Calculated properties

Q: What does r2SCAN+rVV10 give for BaSrAu (C2/m)?
A: The Bader volume averaged over Ba sites is 41.7 Å³, the Bader volume averaged over Sr sites is 42.5 Å³ and the Bader volume averaged over Au sites is 51.0 Å³.

Q: What does HSE06 give for C24H22K2O12P4 (No. 2)?
A: The computed energy band gap is 3.92 eV.

Q: What does r2SCANh give for CdZn2S3 (No. 43)?
A: The E_f is -0.95 eV per atom.

Task: estimate the r2SCAN+rVV10 result for a (001)-oriented Ba2CuScO3Te surface (No. 129).
Answer: valence band maximum below the vacuum level 2.05 eV

Q: What does RPBE give for a (10-10)-oriented Mn5FeGe3 surface (No. 193)?
A: The C adsorption energy (RPBE) is 2.35 eV.

Q: What does r2SCAN+rVV10 give for a SiO2 (001) [I-42d]/cubic BAs (110) junction?
A: The minimum interfacial distance is 1.43 Å and the interface dipole (ID) is -0.14 eV.

Task: estimate the r2SCAN result for La3Zn2Ga4 (No. 12).
Answer: D(E_F) 0.60 per eV per atom

Task: estimate the r2SCAN result for La2Pd4Au2Ge (No. 139).
Answer: CIE 1976 lightness 75, CIELAB a* 6, yellowness (b*) 4 and CIE 1976 a,b chroma 7